r2SCAN+U gives Li3Ni2O5 [C2] a volume of 8.1 Å³/atom.
DFT (r2SCAN) gives Al3Cu2 [P-3m1] (-1% biaxial strain in the (0001) plane) a computed band gap of 0.00 eV.